Calculated properties

With r2SCAN meta-GGA, we obtain for GaIn₄P₄As (R3m) an atomic volume of 25 Å^3/atom. Calculations on Ag₆CaBa₂ (P6/mmm) with r2SCAN meta-GGA yield a density of electronic states at εF of 0.34 per eV per atom. With r2SCAN meta-GGA, we obtain for Mo₂WV₅ (Pbam) a 450 nm reflectance of 58 %, a 550 nm reflectance of 61 %, a 633 nm reflectance of 63 % and a 650 nm reflectance of 64 %. Calculations on CdInPS (R3m) with r2SCAN meta-GGA yield a lowest optical-branch frequency at the BZ center (negative for an imaginary mode) of 48.04 cm-1. Calculations on IrRh₂HfB (P4/mmm) with r2SCAN meta-GGA yield an imaginary part of the interband dielectric function at 0.5 eV of 16, an imaginary part of the interband dielectric function at 0.75 eV of 26, an imaginary part of the interband dielectric function at 1 eV of 31, an imaginary part of the interband dielectric function at 1.25 eV of 40, an imaginary part of the interband dielectric function at 1.5 eV of 25 and an imaginary part of the interband dielectric function at 2 eV of 13. With HSE06 hybrid DFT, we obtain for Na2Sc2VO6 (C2/m) a largest sphere-integrated V moment magnitude of 0.79 Bohr magnetons. Calculations on ZrU₂K₃O₉ (P3m1) with r2SCAN+U yield a magnetisation μ0M of 0.051 T. Calculations on Mo₂Au₂CoTe₅ (P1̄) with r2SCAN+rVV10 yield an atomic volume of 24 Å^3/atom. With r2SCAN + spin-orbit coupling, we obtain for electrons in Rb3(B12H12)Cl (R-3m) a Seebeck coefficient at room temperature and a carrier concentration of 1e+18 cm⁻³ of -390 μV/K, a Seebeck coefficient at room temperature and a carrier concentration of 1e+19 cm⁻³ of -201 μV/K and a Seebeck coefficient at room temperature and a carrier concentration of 1e+20 cm⁻³ of -62 μV/K. Calculations on Ru₃Si (Fm3̄m) with DFT (PBEsol) yield an average DOS within approximately ±0.2 eV of the Fermi level of 1.346 states/eV per atom, a Fermi-surface average of vF of 2.365 10⁵ m/s, a spin polarisation in the vicinity of the Fermi level of 7.25 % and a largest atomic spin magnetic moment of 0.951 Bohr magnetons. Calculations on Sc3RuC4 on 4H-SiC(000-1) with r2SCAN with HSE06 band edges (remark: this method failed its lab check) yield an n-type Schottky barrier height of 1.21 eV and a p-type Schottky barrier height of 1.93 eV. With HSE06 hybrid DFT, we obtain for Sr₄SbAsN (Cmcm) a computed energy band gap of 0.0 eV.